Calculations on Lu1 Ni1 Y1 (Pnma, orthorhombic) with r2SCAN meta-GGA yield a volume of the unit cell of 268.9 Å³, a number of formula units Z of 4 and a volume per atom of 22.41 Å³.
Calculations on TiPtSn (P63/mmc) with DFT (PBEsol) yield a unit-cell volume (Z = 2) of 103.3 Å³ and a volume per atom of 17.22 Å³.